DFT results

B6 Ru1 Sc2 [Pbam] was studied in r2SCAN, where its E_hull equals 0.0 meV atom⁻¹, its atomization energy per atom equals 6.56 eV/atom, its D(E_F) equals 0.10 per eV per atom, its unenhanced Sommerfeld coefficient γ equals 2.07 mJ/(mol K²) and its crystal density equals 4.95 g/cm^3. Within r2SCAN, ScPdCuIn [F-43m] is found to have an E_hull of 40 meV atom⁻¹, an atomization energy per atom of 4.20 eV/atom, a D(E_F) of 0.51 per eV per atom, an unenhanced Sommerfeld coefficient γ of 4.84 mJ/(mol K²) and a crystal density of 8.11 g/cm^3. Au1 Ni2 Pt1 [P4/nmm] was studied in r2SCAN, where its E_hull equals 66 meV atom⁻¹, its atomization energy per atom equals 4.61 eV/atom, its D(E_F) equals 0.91 per eV per atom, its unenhanced Sommerfeld coefficient γ equals 8.60 mJ/(mol K²), its crystal density equals 15.57 g/cm^3 and its formation energy E_f calculated with spin–orbit coupling (SOC) equals -0.016 eV/atom. NbMoB2 [Pmc21] was studied in r2SCAN, where its E_hull equals 14 meV atom⁻¹, its atomization energy per atom equals 6.79 eV/atom, its D(E_F) equals 0.43 per eV per atom, its unenhanced Sommerfeld coefficient γ equals 4.08 mJ/(mol K²) and its crystal density equals 8.05 g/cm^3. Bi1 La1 Y1 [Cmcm] was studied in r²SCAN+rVV10, where its E_hull equals 94 meV atom⁻¹, its atomization energy per atom equals 4.48 eV/atom, its D(E_F) equals 0.58 per eV per atom, its unenhanced Sommerfeld coefficient γ equals 4.08 mJ/(mol K²), its crystal density equals 7.75 g/cm^3 and its formation energy E_f calculated with spin–orbit coupling (SOC) equals -0.753 eV/atom. La1 Ni1 Rh2 Sc2 Sn3 [Amm2] was studied in r2SCAN, where its E_hull equals 94 meV atom⁻¹, its atomization energy per atom equals 4.91 eV/atom, its D(E_F) equals 0.45 per eV per atom, its unenhanced Sommerfeld coefficient γ equals 9.45 mJ/(mol K²), its crystal density equals 7.90 g/cm^3 and its formation energy E_f calculated with spin–orbit coupling (SOC) equals -0.768 eV/atom. Ca4 Co7 Cu1 O24 Sr4 [Cm] was studied in r²SCAN+U, where its E_hull equals 117 meV atom⁻¹, its D(E_F) equals 0.17 per eV per atom, its unenhanced Sommerfeld coefficient γ equals 16.4 mJ/(mol K²) and its crystal density equals 5.21 g/cm^3. Within r2SCAN, Ba5Rh [Pmma] is found to have an E_hull of 92 meV atom⁻¹, an atomization energy per atom of 2.69 eV/atom, a D(E_F) of 0.77 per eV per atom, an unenhanced Sommerfeld coefficient γ of 10.98 mJ/(mol K²) and a crystal density of 4.30 g/cm^3.